Calculated properties

r2SCAN+rVV10 predicts that C₃H₄LiN₇O in P1̄ has a vib. free energy (50 K) of 179 meV atom⁻¹, a vib. free energy (100 K) of 177 meV atom⁻¹, a vib. free energy (200 K) of 172 meV atom⁻¹, a vib. free energy (298 K) of 163 meV atom⁻¹, a vib. free energy (600 K) of 113 meV atom⁻¹ and a vib. free energy (1000 K) of 8 meV atom⁻¹. r2SCAN gives SrIrAl3 in Imma an interband contribution to ε_2 at 0.5 eV of 21, an interband contribution to ε_2 at 0.75 eV of 17, an interband contribution to ε_2 at 1 eV of 12, an interband contribution to ε_2 at 1.25 eV of 15, an interband contribution to ε_2 at 1.5 eV of 16 and an interband contribution to ε_2 at 2 eV of 19.